{"formula": "La3InS6", "sg": "Cmc21", "xc": "r2SCAN+rVV10 and r2SCAN", "Fröhlich electron-phonon coupling parameter for holes": 2.65, "hole polaron stabilization energy [meV]": 98, "h⁺ polaron eff. mass [m0]": 3.4, "average LO phonon energy [meV]": 36}
{"formula": "Ti2Pd2GaSb", "sg": "#122", "xc": "r²SCAN", "Fröhlich electron-phonon coupling parameter for holes": 0.251, "hole polaron stabilization energy [meV]": 7.7, "average LO phonon energy [meV]": 30}
{"formula": "SrPbGeO4", "sg": "#19", "xc": "r²SCAN", "Fröhlich electron-phonon coupling parameter for holes": 6.13, "average LO phonon energy [meV]": 44}
{"formula": "BaTi6O13", "sg": "P-1", "xc": "r²SCAN", "Fröhlich electron-phonon coupling parameter for holes": 3.80, "hole polaron stabilization energy [meV]": 338, "average LO phonon energy [meV]": 84}
{"formula": "Sr2Ti3O8", "sg": "#12", "xc": "r²SCAN", "Fröhlich electron-phonon coupling parameter for holes": 6.13, "average LO phonon energy [meV]": 67}
{"formula": "Mg2PdO4", "sg": "#65", "xc": "r²SCAN", "Fröhlich electron-phonon coupling parameter for holes": 2.08, "hole polaron stabilization energy [meV]": 150, "h⁺ polaron eff. mass [m0]": 3.0, "average LO phonon energy [meV]": 70}
{"formula": "ordered Sr0.75Ca0.25Se", "sg": "#65", "xc": "r2SCAN+rVV10 and r2SCAN", "Fröhlich electron-phonon coupling parameter for holes": 2.06, "hole polaron stabilization energy [meV]": 57, "h⁺ polaron eff. mass [m0]": 1.1, "average LO phonon energy [meV]": 27}
{"formula": "CaBi2TiO6", "sg": "#146", "xc": "r²SCAN", "Fröhlich electron-phonon coupling parameter for holes": 5.45, "hole polaron stabilization energy [meV]": 352, "average LO phonon energy [meV]": 59}
{"formula": "CaC2O4", "sg": "#53", "xc": "r²SCAN", "Fröhlich electron-phonon coupling parameter for holes": 12.0, "average LO phonon energy [meV]": 52}